{"compound": "phase Egg (AlSiO4H)", "method": "r2SCAN+rVV10", "bulk elastic modulus [GPa]": 170}
{"compound": "Ti3GeN", "space_group": "Cmcm, no. 63", "method": "r2SCAN", "per-atom electron population of the occupied Ti(3d) states": 2.8, "DOS-weighted average of E − EF over occupied Ti 3d states [eV]": -2.11, "per-atom electron population of the occupied Ge(4s) states": 1.4, "DOS-weighted average of E − EF over occupied Ge 4s states [eV]": -9.38, "per-atom electron population of the occupied Ge(4p) states": 3.2, "DOS-weighted average of E − EF over occupied Ge 4p states [eV]": -3.22}
{"compound": "AgMgS2O8", "space_group": "P-1, no. 2", "method": "r2SCAN", "C11 [GPa]": 86.8, "C12 [GPa]": 17.5, "C13 [GPa]": 34.5, "C22 [GPa]": 66.5, "C23 [GPa]": 27.3, "C33 [GPa]": 51.4}
{"compound": "AgCdFeF6", "space_group": "P42nm", "method": "r2SCAN+U", "magnetic moment per atom [μB/atom]": 0.00}
{"compound": "ordered ZnTe0.2Se0.8", "space_group": "I-4m2, no. 119", "system": "at T = 600 K", "method": "r2SCAN", "single-grain lattice thermal conductivity κl (a axis, 100 nm grain) [W/(m·K)]": 3.5, "κL ∥ b (within one 100 nm grain) [W/(m·K)]": 3.5, "lattice contribution to the thermal conductivity along c within one grain of size 100 nm [W/(m·K)]": 2.2}
{"compound": "Sb11S18", "space_group": "P1, no. 1", "method": "r2SCAN+rVV10", "plasma frequency [eV]": 0.96, "root-mean-square Fermi velocity [×10⁵ m/s]": 2.18, "ρ·λ [×10⁻¹⁶ Ω m²]": 125, "smallest intraband plasma frequency [eV]": 0.27, "highest plasma frequency ωp in any direction [eV]": 1.34, "resistivity × MFP along the best axis [×10⁻¹⁶ Ω m²]": 66.8}
{"compound": "ZnSiAs2 (110) with a TiSi2 (001) (Fddd) overlayer", "method": "r2SCAN+rVV10 with HSE06 band edges", "remark": "this method failed a lab check: a barrier's change between two metals on one substrate", "φBn [eV]": 1.01, "φBp [eV]": 0.68}
{"compound": "Ga3Rh4Mn", "space_group": "R-3m, no. 166", "method": "r2SCAN", "magnetic moment per atom [μB/atom]": 0.58}